When rhombohedral trifluoride-structured AlF3(11−20) with a Bi(0001) overlayer is calculated with r2SCAN+rVV10 (remark: this method failed a lab check: a work of adhesion's change between two substrates), the interfacial cleavage energy is 0.23 J/m², the W_adh (upper limit 2 × metal surface energy) is 0.23 J/m² and the Young contact angle θ_Y is 105 degrees. We ran r2SCAN+rVV10 on R-3m NaYS2(0001) on Immm K2PtS2(011), fit 2 and found that its work of separation (WoS) is 0.705 J/m², its shortest film–substrate distance is 2.67 Å and its interface dipole is -0.812 eV. When a rhombohedral Sr2NI(10-14)/cubic InAs(110) stack is calculated with r2SCAN+rVV10, the work of separation (WoS) is 0.591 J/m², the shortest film–substrate distance is 2.19 Å and the interface dipole is -1.22 eV. When Pbca HfO2(010) on I41/a CaWO4(001) is calculated with r2SCAN+rVV10, the work of separation (WoS) is 2.22 J/m², the shortest film–substrate distance is 2.18 Å and the interface dipole is 0.96 eV. When a fcc Cu(111)/β-Li3Sb(110) stack, lattice match 2 is calculated with r2SCAN+rVV10 (remark: this method failed a lab check: work of separation), the work of separation (WoS) is 1.67 J/m². We ran r2SCAN+rVV10 on Fm-3m Pd(100) on Pnma SrGd2O4(001) (remark: this method failed a lab check: work of separation) and found that its work of separation (WoS) is 1.56 J/m². We ran r2SCAN+rVV10 on a face-centered cubic Au(100)/zircon-type ZrSiO4(110) stack (remark: this method failed a lab check: work of separation) and found that its work of separation (WoS) is 0.490 J/m². We ran r2SCAN+rVV10 on a 3C-Ag(111)/rhombohedral Ba3Nb2O8(0001) stack (remark: this method failed a lab check: work of separation) and found that its work of separation (WoS) is 0.379 J/m². We ran r2SCAN+rVV10 on AgMg(110) on SrF2(111) (fluorite structure) (remark: this method failed a lab check: a work of adhesion's change between two substrates) and found that its interfacial cleavage energy is 0.490 J/m², its W_adh (upper limit 2 × metal surface energy) is 0.493 J/m² and its Young contact angle θ_Y is 123 degrees. When a hexagonal BaAg5(10-10)/monoclinic Ga2O3(100) stack is calculated with r2SCAN+rVV10 (remark: this method failed a lab check: work of separation), the work of separation (WoS) is 1.23 J/m². We ran r2SCAN+rVV10 on P6422 TaSi2(10-10) on Im-3m Mo(110) and found that its work of separation (WoS) is 4.31 J/m², its shortest film–substrate distance is 2.37 Å and its work function of TaSi2 minus that of Mo is -0.206 eV. We ran r2SCAN+rVV10 on R-3c AlF3(10-14) on F-43m AlAs(110) and found that its work of separation (WoS) is 0.903 J/m², its shortest film–substrate distance is 1.80 Å and its interface dipole is 1.63 eV. When a hexagonal close-packed Lu(10-11)/body-centered cubic W(110) stack is calculated with r2SCAN+rVV10, the work of separation (WoS) is 3.77 J/m², the shortest film–substrate distance is 2.84 Å and the work function of Lu minus that of W is -1.50 eV. We ran r2SCAN+rVV10 on a rhombohedral CaPtF6(01-12)/hexagonal MoSe2(0001) stack and found that its work of separation (WoS) is 0.27 J/m², its shortest film–substrate distance is 3.00 Å and its interface dipole is 0.24 eV. We ran r2SCAN+rVV10 on a trigonal HfTe2(0001)/hexagonal AuSn(10-10) stack and found that its work of separation (WoS) is 0.418 J/m², its shortest film–substrate distance is 3.01 Å and its work function of HfTe2 minus that of AuSn is 0.448 eV. We ran r2SCAN+rVV10 on a half-Heusler YPtSb(110)/NaCl-type NaI(110) stack, lattice match 3 and found that its work of separation (WoS) is 1.02 J/m², its shortest film–substrate distance is 3.06 Å and its interface dipole is 0.931 eV.